DFT results

When lutetium fluoride (#176) (temperature: 300) is calculated with Boltzmann equation in PET-MAD, on a structure that the potential relaxed and DFT didn't, the coherence fraction κ_C/κ_L at 300 K (MLIP, BTE) is 5 %, the four-phonon scattering rate normalized to the total rate for heat-carrying phonons at 300 K (BTE with MLP force constants) is 5 % and the Λ at κ_cum/κ_L = 0.5 (MLP-based phonon BTE, 300 K) is 24.8 nm.
We ran Boltzmann equation in PET-MAD, on a structure that the potential relaxed and DFT didn't on stannite CuZn₂GaS₄ (temperature: 300) and found that its coherence fraction κ_C/κ_L at 300 K (MLIP, BTE) is 1 %, its four-phonon scattering rate normalized to the total rate for heat-carrying phonons at 300 K (BTE with MLP force constants) is 18 % and its Λ at κ_cum/κ_L = 0.5 (MLP-based phonon BTE, 300 K) is 226.9 nm.
When Ba₂CdAs₂ (#72) (temperature: 300) is calculated with Boltzmann equation in PET-MAD, on a structure that the potential relaxed and DFT didn't, the coherence fraction κ_C/κ_L at 300 K (MLIP, BTE) is 18 %, the four-phonon scattering rate normalized to the total rate for heat-carrying phonons at 300 K (BTE with MLP force constants) is 9 % and the Λ at κ_cum/κ_L = 0.5 (MLP-based phonon BTE, 300 K) is 10.4 nm.
When LaVO4 (P21/c) (temperature: 300) is calculated with Boltzmann equation in PET-MAD, on a structure that the potential relaxed and DFT didn't, the coherence fraction κ_C/κ_L at 300 K (MLIP, BTE) is 22 %, the four-phonon scattering rate normalized to the total rate for heat-carrying phonons at 300 K (BTE with MLP force constants) is 7 % and the Λ at κ_cum/κ_L = 0.5 (MLP-based phonon BTE, 300 K) is 7.2 nm.
We ran Boltzmann equation in PET-MAD, on a structure that the potential relaxed and DFT didn't on FePSe (#18) (temperature: 300) and found that its coherence fraction κ_C/κ_L at 300 K (MLIP, BTE) is 0.0 %, its four-phonon scattering rate normalized to the total rate for heat-carrying phonons at 300 K (BTE with MLP force constants) is 3 % and its Λ at κ_cum/κ_L = 0.5 (MLP-based phonon BTE, 300 K) is 77.0 nm.
When Sr₃ThAs₂Te₂ (#166) (temperature: 300) is calculated with Boltzmann equation in PET-MAD, on a structure that the potential relaxed and DFT didn't, the coherence fraction κ_C/κ_L at 300 K (MLIP, BTE) is 4 %, the four-phonon scattering rate normalized to the total rate for heat-carrying phonons at 300 K (BTE with MLP force constants) is 8 % and the Λ at κ_cum/κ_L = 0.5 (MLP-based phonon BTE, 300 K) is 25.7 nm.
We ran Boltzmann equation in PET-MAD, on a structure that the potential relaxed and DFT didn't on P₂S (#40) (temperature: 300) and found that its coherence fraction κ_C/κ_L at 300 K (MLIP, BTE) is 2 %, its four-phonon scattering rate normalized to the total rate for heat-carrying phonons at 300 K (BTE with MLP force constants) is 9 % and its Λ at κ_cum/κ_L = 0.5 (MLP-based phonon BTE, 300 K) is 58.0 nm.
When Cs₂SiP₂ (#72) (temperature: 300) is calculated with Boltzmann equation in PET-MAD, on a structure that the potential relaxed and DFT didn't, the coherence fraction κ_C/κ_L at 300 K (MLIP, BTE) is 4 %, the four-phonon scattering rate normalized to the total rate for heat-carrying phonons at 300 K (BTE with MLP force constants) is 14 % and the Λ at κ_cum/κ_L = 0.5 (MLP-based phonon BTE, 300 K) is 12.2 nm.
When calcium bromide chloride (#14) (temperature: 300) is calculated with Boltzmann equation in PET-MAD, on a structure that the potential relaxed and DFT didn't, the coherence fraction κ_C/κ_L at 300 K (MLIP, BTE) is 20 %, the four-phonon scattering rate normalized to the total rate for heat-carrying phonons at 300 K (BTE with MLP force constants) is 7 % and the Λ at κ_cum/κ_L = 0.5 (MLP-based phonon BTE, 300 K) is 10.8 nm.